| Formula | Space group | Method | Elastic constant (C11) [GPa] | Elastic constant (C12) [GPa] | Elastic constant (C13) [GPa] | Elastic constant (C22) [GPa] | Elastic constant (C23) [GPa] | Elastic constant (C33) [GPa] |
|---|---|---|---|---|---|---|---|---|
| Ba3B2N4 | P212121 | r²SCAN | 81.6 | 43.8 | 46.8 | 95.9 | 43.4 | 90.4 |
| Ba₂ZnP₂ | #72 | r2SCAN+rVV10 | 82.4 | 29.6 | 27.7 | 91.1 | 19.3 | 92.7 |